{"compound": "Na₂As₂SeS₃", "space_group": "P1", "method": "r2SCAN", "unit cell volume [Å³]": 197.5, "number of atoms in the cell": 8, "volume per atom [Å³]": 24.69}
{"compound": "Ba₃SnS", "space_group": "Pnma", "method": "r²SCAN+rVV10", "unit cell volume (Z = 4) [Å³]": 827.2}
{"compound": "Mo₈CuAg", "space_group": "P-1", "method": "HISS", "unit cell volume [Å³]": 152.5, "number of atoms in the cell": 10, "volume per atom [Å³]": 15.25}
{"compound": "AlSiCN", "space_group": "P3m1", "method": "r²SCAN+rVV10", "unit cell volume [Å³]": 41.40, "number of atoms in the cell": 4}
{"compound": "KHSe", "space_group": "P2₁/m", "method": "rev-vdW-DF2", "remark": "doubtful: it relaxed to a cell whose proportions differ from the given one's by over 8%", "unit cell volume [Å³]": 149.8, "number of atoms in the cell": 6, "volume per atom [Å³]": 24.96}
{"compound": "BaMnPF", "space_group": "P4/nmm", "method": "r2SCAN", "unit cell volume [Å³]": 165.3, "number of formula units Z": 2, "volume per atom [Å³]": 20.66}
{"compound": "Sr₂SnTiO₆", "space_group": "P4/mmm", "method": "PBE", "unit cell volume (Z = 1) [Å³]": 130.4, "volume per atom [Å³]": 13.04}
{"compound": "Cs₂SnTeSe₂", "space_group": "C2/m", "method": "r2SCAN", "unit cell volume (24 atoms) [Å³]": 1044, "volume per atom [Å³]": 43.52}
{"compound": "Ga3AlN3As", "space_group": "R3m", "method": "r2SCAN", "unit cell volume (hexagonal axes) [Å³]": 326.5, "number of formula units Z": 3, "volume per atom [Å³]": 13.60}
{"compound": "Cd3Zn3SSe5", "space_group": "P3m1", "method": "Stillinger-Weber (force field)", "unit cell volume [Å³]": 295.2, "number of formula units Z": 1}
{"compound": "Ca₂CuFeN₂", "space_group": "P4₂/mcm", "method": "HSE06", "unit cell volume (12 atoms) [Å³]": 187.8}
{"compound": "Co₅Ir", "space_group": "C2/m", "method": "r2SCAN", "unit cell volume [Å³]": 140.5, "number of formula units Z": 2, "volume per atom [Å³]": 11.71}
{"compound": "MgTa₂Se₃S", "space_group": "Pmn2₁", "method": "PBEsol", "unit cell volume (Z = 2) [Å³]": 273.3}
{"compound": "GeSeTe", "space_group": "P3m1", "method": "r²SCAN+D3(BJ)", "unit cell volume (Z = 1) [Å³]": 76.50}
{"compound": "ReSbO₆", "space_group": "P2₁/m", "method": "r²SCAN+rVV10", "unit cell volume [Å³]": 192.5, "number of formula units Z": 2}
{"compound": "P₈Se₁₁S", "space_group": "P1", "method": "r²SCAN+D3(BJ)", "unit cell volume [Å³]": 497.5, "number of formula units Z": 1, "volume per atom [Å³]": 24.87}